Computed values

Task: estimate the r2SCAN+rVV10 with HSE06 band edges result for the O_i defect in O3SnTi in P21/m (under the most favorable growth conditions for the defect).
Answer: defect formation energy of the -2 charge state for E_F at the valence band edge 4.65 eV

Task: estimate the r2SCAN+rVV10 with HSE06 band edges result for P on Cd's site in chalcopyrite CdSnP2 in I-42d (in the growth that favours it most).
Answer: defect formation energy of the +3 charge state for E_F at the valence band edge 1.03 eV, defect formation energy of the +2 charge state for E_F at the valence band edge 1.08 eV, defect formation energy of the +1 charge state for E_F at the valence band edge 1.35 eV, defect formation energy of the 0 charge state for E_F at the valence band edge 2.37 eV and defect formation energy of the -1 charge state for E_F at the valence band edge 3.52 eV

Task: estimate the r2SCAN with HSE06 band edges result for interstitial N in chalcopyrite BeSiN2 in I-42d (in the growth that favours it most) (remark: further charges may be stable).
Answer: defect formation energy of the +3 charge state for E_F at the valence band edge 3.45 eV, defect formation energy of the +2 charge state for E_F at the valence band edge 3.56 eV, defect formation energy of the +1 charge state for E_F at the valence band edge 4.52 eV, defect formation energy of the 0 charge state for E_F at the valence band edge 7.04 eV and defect formation energy of the -1 charge state for E_F at the valence band edge 10.85 eV

Task: estimate the r2SCAN with HSE06 band edges result for the F_Se defect in CdSe4Zn3 in P-43m (under the most favorable growth conditions for the defect).
Answer: defect formation energy of the +1 charge state for E_F at the valence band edge -0.15 eV, defect formation energy of the 0 charge state for E_F at the valence band edge 1.92 eV and defect formation energy of the -1 charge state for E_F at the valence band edge 3.44 eV

Task: estimate the r2SCAN with HSE06 band edges result for the Na_Pr defect in NaO2Pr in I41/amd (under the most favorable growth conditions for the defect) (remark: further charges may be stable).
Answer: defect formation energy of the 0 charge state for E_F at the valence band edge 2.66 eV, defect formation energy of the -1 charge state for E_F at the valence band edge 2.89 eV and defect formation energy of the -2 charge state for E_F at the valence band edge 4.36 eV

Q: What does r2SCAN with HSE06 band edges give for P on As's site in SrGa2As2 in P2/m (site 2n at 0.24 0.5 0.02, in the growth that favours it most)?
A: The defect formation energy of the 0 charge state for E_F at the valence band edge is 0.01 eV.

Q: What does r2SCAN+rVV10 with HSE06 band edges give for Sb on Sn's site in Mg4SnSe6 in Cc (in the growth that favours it most) (remark: further charges may be stable)?
A: The defect formation energy of the +1 charge state for E_F at the valence band edge is -0.85 eV, the defect formation energy of the 0 charge state for E_F at the valence band edge is 0.97 eV and the defect formation energy of the -1 charge state for E_F at the valence band edge is 2.77 eV.

Task: estimate the r2SCAN with HSE06 band edges result for the In_Sr defect in brownmillerite In2O5Sr2 in Ima2 (under the most favorable growth conditions for the defect).
Answer: defect formation energy of the +1 charge state for E_F at the valence band edge -0.55 eV, defect formation energy of the 0 charge state for E_F at the valence band edge 1.73 eV and defect formation energy of the -1 charge state for E_F at the valence band edge 4.21 eV

Task: estimate the r2SCAN with HSE06 band edges result for Mn on Sn's site in Cu2ZnSnSe3S in P1 (in the growth that favours it most) (remark: further charges may be stable).
Answer: defect formation energy of the -1 charge state for E_F at the valence band edge 1.71 eV and defect formation energy of the -2 charge state for E_F at the valence band edge 2.12 eV

Q: What does r2SCAN with HSE06 band edges give for Ga on Ti's site in Ti(SeO3)2 in P21/c (in the growth that favours it most)?
A: The defect formation energy of the +1 charge state for E_F at the valence band edge is 1.29 eV, the defect formation energy of the 0 charge state for E_F at the valence band edge is 1.37 eV and the defect formation energy of the -1 charge state for E_F at the valence band edge is 2.27 eV.

Task: estimate the r2SCAN with HSE06 band edges result for the V_Cu defect in CaCuFS in P4/nmm (under the most favorable growth conditions for the defect).
Answer: defect formation energy of the 0 charge state for E_F at the valence band edge 0.86 eV and defect formation energy of the -1 charge state for E_F at the valence band edge 0.97 eV

Q: What does r2SCAN+rVV10 with HSE06 band edges give for the Li_Hg defect in HgIn4P4S in R3m (under the most favorable growth conditions for the defect)?
A: The defect formation energy of the 0 charge state for E_F at the valence band edge is 1.61 eV and the defect formation energy of the -1 charge state for E_F at the valence band edge is 1.64 eV.

Q: What does r2SCAN with HSE06 band edges give for the V_P defect in trilithium heptaphosphide (Li3P7) in P212121 (Wyck. 4a, frac. coords. 0.03 0.94 0.57, most defect-favoring growth limit) (remark: further charges may be stable)?
A: The defect formation energy of the -3 charge state for E_F at the valence band edge is 7.21 eV.

Q: What does r2SCAN with HSE06 band edges give for the Ga_Mg defect in AgF6GaMg in P-31c (under the most favorable growth conditions for the defect)?
A: The defect formation energy of the -1 charge state for E_F at the valence band edge is 6.56 eV.

Task: estimate the r2SCAN+rVV10 with HSE06 band edges result for the O_Sb defect in AlInSb2 in P-4m2 (under the most favorable growth conditions for the defect).
Answer: defect formation energy of the +1 charge state for E_F at the valence band edge 2.82 eV, defect formation energy of the -1 charge state for E_F at the valence band edge 3.35 eV, defect formation energy of the -2 charge state for E_F at the valence band edge 4.81 eV and defect formation energy of the -3 charge state for E_F at the valence band edge 6.22 eV

Task: estimate the r2SCAN with HSE06 band edges result for the Li_Be defect in chalcopyrite BeP2Si (under the most favorable growth conditions for the defect).
Answer: defect formation energy of the 0 charge state for E_F at the valence band edge 1.84 eV and defect formation energy of the -1 charge state for E_F at the valence band edge 1.94 eV

Q: What does r2SCAN with HSE06 band edges give for V on Sc's site in CuScS2 in P3m1 (in the growth that favours it most)?
A: The defect formation energy of the +2 charge state for E_F at the valence band edge is 0.79 eV, the defect formation energy of the 0 charge state for E_F at the valence band edge is 0.73 eV and the defect formation energy of the -1 charge state for E_F at the valence band edge is 1.60 eV.

Task: estimate the r2SCAN with HSE06 band edges result for the Al_i defect in calcium ferrite-type magnesium aluminate (under the most favorable growth conditions for the defect) (remark: further charges may be stable).
Answer: defect formation energy of the +3 charge state for E_F at the valence band edge -6.27 eV, defect formation energy of the +2 charge state for E_F at the valence band edge -1.53 eV, defect formation energy of the +1 charge state for E_F at the valence band edge 4.36 eV and defect formation energy of the 0 charge state for E_F at the valence band edge 11.46 eV

Task: estimate the r2SCAN+rVV10 with HSE06 band edges result for Ge on As's site in wurtzite InAs in P63mc (in the growth that favours it most).
Answer: defect formation energy of the 0 charge state for E_F at the valence band edge 0.93 eV and defect formation energy of the -1 charge state for E_F at the valence band edge 0.97 eV

Q: What does r2SCAN with HSE06 band edges give for Ti on Ta's site in AlTaO4 in I41md (in the growth that favours it most) (remark: further charges may be stable)?
A: The defect formation energy of the +1 charge state for E_F at the valence band edge is 2.23 eV, the defect formation energy of the 0 charge state for E_F at the valence band edge is 1.40 eV, the defect formation energy of the -1 charge state for E_F at the valence band edge is 2.30 eV and the defect formation energy of the -2 charge state for E_F at the valence band edge is 6.55 eV.

Q: What does r2SCAN+rVV10 with HSE06 band edges give for the As_Se defect in GeK2Se3 in P-1 (Wyckoff position 2i (0.28, 0.96, 0.47), at the chemical potential limit that most favours the defect)?
A: The defect formation energy of the +3 charge state for E_F at the valence band edge is 0.80 eV, the defect formation energy of the +1 charge state for E_F at the valence band edge is 0.40 eV, the defect formation energy of the 0 charge state for E_F at the valence band edge is 1.16 eV and the defect formation energy of the -1 charge state for E_F at the valence band edge is 2.54 eV.

Q: What does r2SCAN with HSE06 band edges give for the V_Si defect in Cu2Se3Si in Cc (under the most favorable growth conditions for the defect) (remark: further charges may be stable)?
A: The defect formation energy of the +1 charge state for E_F at the valence band edge is 3.63 eV and the defect formation energy of the 0 charge state for E_F at the valence band edge is 2.81 eV.

Q: What does r2SCAN+rVV10 with HSE06 band edges give for the Sc_Mg defect in Al2Mg2S5 in P-3m1 (under the most favorable growth conditions for the defect)?
A: The defect formation energy of the +1 charge state for E_F at the valence band edge is -2.19 eV.

Task: estimate the r2SCAN with HSE06 band edges result for the N_O defect in ClO3SeSm in Pnma (position 8d, fractional coordinates 0.14, 0.58, 0.07, host decomposition products as chemical reservoirs).
Answer: defect formation energy of the 0 charge state for E_F at the valence band edge 4.33 eV and defect formation energy of the -1 charge state for E_F at the valence band edge 6.63 eV